Calculations on La3S4 (I-43d, No. 220) with B3LYP yield a unit cell volume (28 atoms) of 698.9 Å³.
Calculations on Sn4AlGaNa2 (P2_1, No. 4) with DFT-r2SCAN yield a unit cell volume of 434.6 Å³ and a number of formula units Z of 2.
Calculations on Y3CeK3Se8 (R-3m, No. 166) with r2SCAN+rVV10 yield a unit cell volume (hexagonal axes, Z = 3) of 1372 Å³.
Calculations on Eu2O2(SO4) (C2/c) with DFT (LDA) yield a unit cell volume (36 atoms) of 423.4 Å³.
Calculations on pyrite-type PtSb2 (Pa-3) with DFT-PBEsol yield a unit cell volume (12 atoms) of 269.3 Å³.
Calculations on Mg4TiSiO8 (F-43m) with SCAN yield a unit cell volume (Z = 4) of 552.6 Å³.
With DFT-r2SCAN, we obtain for AlNi2Hf2As (I-42d, No. 122) a unit cell volume of 400.5 Å³, a number of atoms in the cell of 24 and a volume per atom of 16.69 Å³.
Calculations on CuPt-ordered Ga0.5Al0.5As (R3m, No. 160) with DFT-PBE yield a unit cell volume (hexagonal axes, 12 atoms) of 284.4 Å³.
With DFT-r2SCAN, we obtain for Y2O (P6_3mc, No. 186) a unit cell volume (Z = 2) of 123.4 Å³.
With DFT-PBE, we obtain for SnAlZn3Pt3 (Amm2, No. 38) a unit cell volume of 255.8 Å³, a number of atoms in the cell of 16 and a volume per atom of 15.98 Å³.
Calculations on SnHfO4 (I-4m2, No. 119) with r2SCAN+D3(BJ) yield a unit cell volume of 165.7 Å³ and a number of formula units Z of 2.
Calculations on Sc3AlO6 (R3, No. 146) with rigid-ion Morse (force field) yield a unit cell volume (hexagonal axes) of 326.9 Å³ and a number of formula units Z of 3.